Calculated properties

With r2SCAN+rVV10, we obtain for YPSe2S2 (P-1) (at 300 K) a median free path of the heat carriers of 33 nm, a median group velocity of heat-carrying phonons of 1.8 km s⁻¹ and a median phonon scattering time for heat-carrying modes of 16 ps.
With r2SCAN+rVV10, we obtain for ZnMg2Te3 (Cc, monoclinic) (300 K) a median free path of the heat carriers of 240 nm, a median group velocity of heat-carrying phonons of 2.0 km s⁻¹ and a median phonon scattering time for heat-carrying modes of 120 ps.
Calculations on BeCd2O3 (Cmc2_1, orthorhombic) (300 K) with r2SCAN yield a median free path of the heat carriers of 74 nm, a median group velocity of heat-carrying phonons of 2.4 km s⁻¹ and a median phonon scattering time for heat-carrying modes of 22 ps.
Calculations on PdGeSeS2 (C2/m, monoclinic) (600 K) with r2SCAN+rVV10 yield a median free path of the heat carriers of 23 nm, a median group velocity of heat-carrying phonons of 2.3 km s⁻¹ and a median phonon scattering time for heat-carrying modes of 8.2 ps.
With r2SCAN, we obtain for ZnP2 (Pna2_1, orthorhombic) (300 K) a median free path of the heat carriers of 440 nm, a median group velocity of heat-carrying phonons of 3.2 km s⁻¹ and a median phonon scattering time for heat-carrying modes of 100 ps.
With r2SCAN+rVV10, we obtain for GeO (Pmn21) (at 600 K) a median free path of the heat carriers of 18 nm, a median group velocity of heat-carrying phonons of 2.8 km s⁻¹ and a median phonon scattering time for heat-carrying modes of 6.2 ps.
With r2SCAN, we obtain for Zn2CuBa2P3 (P6_3/mmc, hexagonal) (300 K) a median free path of the heat carriers of 40 nm, a median group velocity of heat-carrying phonons of 2.3 km s⁻¹ and a median phonon scattering time for heat-carrying modes of 14 ps.
Calculations on VB4O7 (Cmcm) (at 300 K) with r2SCAN+U yield a median free path of the heat carriers of 120 nm, a median group velocity of heat-carrying phonons of 5.5 km s⁻¹ and a median phonon scattering time for heat-carrying modes of 19 ps.
Calculations on A15 PtNb3 (Pm-3n, cubic) (300 K) with r2SCAN yield a median free path of the heat carriers of 30 nm, a median group velocity of heat-carrying phonons of 2.5 km s⁻¹ and a median phonon scattering time for heat-carrying modes of 14 ps.
Calculations on PrB3O6 (C2/c) (at 600 K) with r2SCAN yield a median free path of the heat carriers of 3.5 nm, a median group velocity of heat-carrying phonons of 3.6 km s⁻¹ and a median phonon scattering time for heat-carrying modes of 1.5 ps.
With r2SCAN, we obtain for Ge-III (600 K) a median free path of the heat carriers of 160 nm, a median group velocity of heat-carrying phonons of 2.7 km s⁻¹ and a median phonon scattering time for heat-carrying modes of 49 ps.
With r2SCAN+rVV10, we obtain for Hg3B2O6 (R-3c, rhombohedral) (300 K) a median free path of the heat carriers of 19 nm, a median group velocity of heat-carrying phonons of 1.4 km s⁻¹ and a median phonon scattering time for heat-carrying modes of 12 ps.